DFT results

Q: What does r²SCAN give for rhombohedral potassium beryllium fluoroborate (space group R32) (remark: signs depend on the cell's orientation)?
A: The piezoelectric stress coefficient (e11) is -0.02 C/m² and the piezoelectric stress coefficient (e14) is 0.03 C/m².

Q: What does MACE-MPA-0 (machine-learned potential) give for the (11-20) surface of ZnSnSbBi (space group R3m) (6.8 Å film)?
A: The surface energy is 0.3 J/m2.

Task: estimate the r²SCAN result for the (110) surface of delta-Ti3Hg (space group Pm-3m) (ending in 2 Ti over TiHg).
Answer: work function 3.5 eV

Task: estimate the r²SCAN result for tetragonal AlGa2Ag3Se6 (space group I-4).
Answer: vibrational free energy (50 K) 26 meV/atom, vibrational free energy (100 K) 20 meV/atom, vibrational free energy (200 K) -6 meV/atom, vibrational free energy (298 K) -42 meV/atom, vibrational free energy (600 K) -196 meV/atom and vibrational free energy (1000 K) -460 meV/atom

Q: What does r²SCAN+SOC give for electrons in AgScMo2O8 (space group P-3m1)?
A: The Seebeck coefficient at 900 K (doping 1e+18 per cm³) is -820 μV/K, the Seebeck coefficient at 900 K (doping 1e+19 per cm³) is -621 μV/K, the Seebeck coefficient at 900 K (doping 1e+20 per cm³) is -423 μV/K and the Seebeck coefficient at 900 K (doping 1e+21 per cm³) is -225 μV/K.

Task: estimate the HSE06 result for ScCoAs2 (space group P4/nmm).
Answer: theoretical band gap 0.0 eV

Task: estimate the HSE06 result for rhombohedral Pa2PoO7 (space group R-3m).
Answer: theoretical least direct gap 4.63 eV, theoretical band gap with spin-orbit coupling 3.08 eV and theoretical least direct gap with spin-orbit coupling 3.52 eV

Task: estimate the r²SCAN result for hexagonal Ga2RuLa6 (space group P-62m).
Answer: states at the Fermi level per eV per atom of its element (La 5d) 0.92, states at the Fermi level per eV per atom of its element (La 4f) 0.10, states at the Fermi level per eV per atom of its element (Ru 4d) 0.54, states at the Fermi level per eV per atom of its element (Ga 4s) 0.011 and states at the Fermi level per eV per atom of its element (Ga 4p) 0.44

Task: estimate the r²SCAN result for tetragonal Ni9ScSb2 (space group P4/mmm).
Answer: unscreened plasma energy of free electrons 2.19 eV, least unscreened plasma energy over polarisations 1.42 eV, lowest plasmon 16.06 eV, plasmonic quality −ε1/ε2 at 633 nm 0.36, sunlight absorbed by an opaque piece 39 % and daylight through a 10 nm film 23 %

Q: What does HSE06+SOC give for hole-type charge carriers in orthorhombic GaAgLa2S5 (space group Cmc21)?
A: The highest power factor over relaxation time (300 K) is 15 ×10¹⁰ W/(m K² s), the highest power factor over relaxation time (600 K) is 23 ×10¹⁰ W/(m K² s) and the highest power factor over relaxation time (900 K) is 27 ×10¹⁰ W/(m K² s).

Task: estimate the r²SCAN result for tetragonal WVTa6 (space group I4/mmm).
Answer: states at the Fermi level per eV per atom of its element (Ta 5d) 0.77, states at the Fermi level per eV per atom of its element (V 3d) 0.86 and states at the Fermi level per eV per atom of its element (W 5d) 0.51

Q: What does r²SCAN+U+rVV10 give for TiBr3 (space group P-1)?
A: The electron mass within layers is 3.5 m_e, the electron density of states mass is 4.0 m_e, the effective density of conduction states at 300 K is 2e+20 per cm³, the distance to the next conduction band of its spin is 0.03 eV, the distance to the conduction bottom of the other spin is 0.60 eV and the hole mass is 9.6 m_e.

Q: What does r²SCAN give for Ag4SiS4 (space group C2) (remark: has imaginary modes)?
A: The most imaginary phonon frequency is -49 cm-1, the highest phonon frequency is 515 cm-1 and the highest longitudinal phonon frequency at gamma is 514 cm-1.

Task: estimate the r²SCAN+rVV10 result for trigonal GaGeAsS (space group P3m1) (calculated at 600 K).
Answer: median free path (heat carriers) 38 nm, median speed (heat carriers) 2.4 km/s and median lifetime (heat carriers) 14 ps

Q: What does r²SCAN+rVV10 give for Li2Sn2S3 (space group C2/m)?
A: The shear modulus is 9 GPa and the Young's modulus is 24 GPa.

Task: estimate the r²SCAN result for monoclinic Al2Cd4AsPN8 (space group Pm).
Answer: volume 12 Å³/atom